First-principles data

Task: estimate the PET-OMat-S (machine-learned potential) result for ZnHgTe₂ (R3m).
Answer: unit cell volume (hexagonal axes) 397.7 Å³ and number of formula units Z 3

Task: estimate the rev-vdW-DF2 result for Pt₃Se₄ (R3̄m).
Answer: unit cell volume (hexagonal axes) 422.3 Å³ and number of formula units Z 3

Q: What does WC give for Al₂GaAgCa (I4mm)?
A: The unit cell volume (10 atoms) is 198.1 Å³.

Task: estimate the DFT-r2SCAN result for Am₃Cs₂O₆ (C2/m).
Answer: unit cell volume (Z = 2) 463.3 Å³ and volume per atom 21.06 Å³